LaAlGa2O6 (space group R-3) | SevenNet-0 (machine-learned potential) | lowest zone-centre optic mode frequency (negative when imaginary) 103.9 cm⁻¹
TaTi3Sb2P2 (space group P3m1) | PET-OMat-S (machine-learned potential) | lowest zone-centre optic mode frequency (negative when imaginary) 86.47 cm⁻¹
Cs2SrFeO6 (space group Fm-3m) | GGA-PBEsol (remark: not the ground state; doubtful) | lowest zone-centre optic mode frequency (negative when imaginary) -62.24 cm⁻¹
Co2Ga2Ge (space group P-3m1) | GGA-PBEsol | lowest zone-centre optic mode frequency (negative when imaginary) 143.4 cm⁻¹ | phonon resistivity ρph perpendicular to c at room temperature 11.12 μΩ·cm | c-axis electron-phonon resistivity at room temperature 16.13 μΩ·cm | λ 0.224 | conduction-electron mean free path at room temperature 8.843 nm
MgPdZn2 (space group P4/mmm) | GGA-PBEsol | lowest zone-centre optic mode frequency (negative when imaginary) 118.5 cm⁻¹ | phonon resistivity ρph perpendicular to c at room temperature 5.966 μΩ·cm | c-axis electron-phonon resistivity at room temperature 7.715 μΩ·cm | λ 0.360 | conduction-electron mean free path at room temperature 13.71 nm
Ca2CuO2F2 (space group I4/mmm) | r²SCAN | lowest zone-centre optic mode frequency (negative when imaginary) -110.5 cm⁻¹
Cd6SeS3Te2 (space group C2), +1.2% shear strain between [100] and [010] | HSE06 | lowest zone-centre optic mode frequency (negative when imaginary) 39.80 cm⁻¹
HP3-SiS2, +0.8% (001) biaxial strain | r²SCAN | lowest zone-centre optic mode frequency (negative when imaginary) 123.6 cm⁻¹ | lattice thermal conductivity (κxx + κyy + κzz)/3 at room temperature 14.95 W/(m·K) | κph(300 K) perpendicular to the c axis 13.70 W/(m·K) | c-axis component of the lattice thermal conductivity tensor at room temperature 17.46 W/(m·K) | average lattice thermal conductivity of the isotopically pure crystal at room temperature 15.23 W/(m·K)
InScS2 (space group P2) | PET-MAD-S 1.6 (machine-learned potential) | lowest zone-centre optic mode frequency (negative when imaginary) 17.33 cm⁻¹
Mg2ScPd2 (space group C2/m) | r²SCAN | lowest zone-centre optic mode frequency (negative when imaginary) 83.76 cm⁻¹
ordered AlP0.75Sb0.25 (space group P3m1) | MACE-MPA-0 (machine-learned potential) | lowest zone-centre optic mode frequency (negative when imaginary) 59.43 cm⁻¹
ordered GaP0.4As0.4Sb0.2 (space group R3m) | GGA-PBEsol | lowest zone-centre optic mode frequency (negative when imaginary) 38.32 cm⁻¹ | lattice thermal conductivity (κxx + κyy + κzz)/3 at room temperature 18.84 W/(m·K) | κph(300 K) perpendicular to the c axis 22.34 W/(m·K) | average lattice thermal conductivity of the isotopically pure crystal at room temperature 19.23 W/(m·K)